Simulation summary

At the PET-OMat-S (machine-learned potential) level, AuGaAl (space group R-3m) shows a cell volume (hexagonal axes, Z = 6) of 343.0 Å³. At the PBE+U level, V₃LuO₉ (space group P2₁/m) shows a cell volume (Z = 2) of 282.9 Å³. At the HSE level, HoIr2 (space group Fd-3m) shows a cell volume of 420.0 Å³ and a number of atoms in the cell of 24. According to PET-OMat-S (machine-learned potential), Al3PAs2 (space group C2221) has a cell volume of 542.4 Å³ and a number of atoms in the cell of 24. According to PBE+D3, cubic Rb3Bi (space group Fm-3m) has a cell volume (Z = 4) of 741.2 Å³. At the HSE level, Bi₂Te₄O₁₁ (space group C2/c) shows a cell volume of 1100 Å³ and a number of atoms in the cell of 68. At the r²SCAN level, LiNa₂SbS₄ (space group I-4) (remark: doubtful: it relaxed to a cell whose proportions differ from the given one's by over 8%) shows a cell volume of 388.7 Å³ and a number of atoms in the cell of 16. At the GGA-PBEsol level, rock-salt MgS (space group Fm-3m) shows a cell volume of 138.8 Å³ and a number of atoms in the cell of 8.